Simulation summary

r²SCAN predicts that BeCdO2 [I-42d] has a cell volume of 165.6 Å³ and a number of atoms in the cell of 16.
SevenNet-l3i5 (machine-learned potential) predicts that C14 Laves phase Fe2Nb [P63/mmc] has a cell volume (12 atoms) of 156.5 Å³ and a volume per atom of 13.04 Å³.
PET-OMat-S (machine-learned potential) predicts that AlCNb2 MAX phase [P6_3/mmc] has a cell volume of 118.6 Å³ and a number of atoms in the cell of 8.
PBE gives N5Sc4Y [C2/m] a cell volume (Z = 2) of 243.2 Å³ and a volume per atom of 12.16 Å³.